First-principles data

Formula & Space group & System & Method & 100 × F$_{cubic}$/F$_{harmonic}$ at classical thermal displacements & 100 × τ$_{4ph}$⁻¹/τ$_{total}$⁻¹ for heat-carrying modes & Wigner coherence term as a percentage of total κ$_{L}$ \\
\hline
monoclinic TlBaAsS$_{4}$ & P2$_{1}$/m & T = 300 K & r2SCAN+rVV10 & 19 & 23 & 23 \\
monoclinic Ga$_{2}$Se$_{2}$S & Cc & T = 300 K & r2SCAN meta-GGA & 18 & 11 & 1 \\
trigonal Cs$_{2}$LiRuCl$_{6}$ & P-3m1 & T = 300 K & r2SCAN+rVV10 & 23 & 12 & 13 \\
tetragonal Ag$_{2}$MgSiSe$_{4}$ & I-42m & T = 300 K & r2SCAN+rVV10 & 22 & 30 & 26 \\
triclinic VO$_{2}$ & P-1 & T = 600 K & r2SCAN+U & 22 & 17 & 37 \\
beta-Nb$_{2}$C & P-31m & T = 600 K & r2SCAN meta-GGA & 16 & 17 & 1 \\
A15 Mo$_{3}$Al & Pm-3n & T = 600 K & r2SCAN meta-GGA & 13 & 4 & 1 \\
trigonal BaRuSbO$_{6}$ & P312 & T = 600 K & r2SCAN meta-GGA & 20 & 12 & 9 \\
monoclinic RbAu(IO$_{3}$)$_{4}$ & C2 & T = 600 K & r2SCAN meta-GGA & 23 & 22 & 52 \\
monoclinic Gd$_{5}$Ru$_{2}$O$_{12}$ & C2/m & T = 600 K & r2SCAN meta-GGA & 21 & 6 & 12 \\
MnP4 & Cc & at 600 K & r2SCAN meta-GGA & 17 & 5 & 2 \\
dolomite-type SrSn(BO$_{3}$)$_{2}$ & - & T = 600 K & r2SCAN meta-GGA & 19 & 13 & 10 \\
monoclinic SrTi(PO$_{4}$)$_{2}$ & C2/c & T = 300 K & r2SCAN meta-GGA & 14 & 9 & 16 \\
cubic Tb$_{3}$Cu$_{3}$Sb$_{4}$ & I-43d & T = 600 K & r2SCAN meta-GGA & 25 & 8 & 17 \\
Na2Ti6O13 & C2/m & at 300 K & r2SCAN meta-GGA & 15 & 18 & 41 \\
triclinic PtSe$_{2}$F & P-1 & T = 600 K & r2SCAN+rVV10 & 23 & 25 & 10 \\
monoclinic RhSnTe & P2$_{1}$/c & T = 600 K & r2SCAN meta-GGA & 22 & 8 & 3 \\
double perovskite La$_{2}$CoTiO$_{6}$ & - & T = 600 K & r2SCAN+U & 20 & 9 & 30 \\
rock salt NaF & - & T = 300 K & r2SCAN meta-GGA & 25 & 33 & 1 \\
monoclinic ordered Mg$_{0.25}$Zn$_{0.75}$O & Cm & T = 600 K & r2SCAN meta-GGA & 30 & 16 & 3 \\
Ba2BiFeO6 & Fm-3m & at 600 K & r2SCAN+U & 26 & 16 & 17 \\
tetragonal BaSiAs$_{2}$ & I-42d & T = 600 K & r2SCAN+rVV10 & 26 & 15 & 16 \\
tetragonal Ba$_{2}$HoTaO$_{6}$ & I4/m & T = 300 K & r2SCAN meta-GGA & 13 & 24 & 19 \\
MgInCrO4 & P4122 & at 300 K & r2SCAN+U & 15 & 2 & 2 \\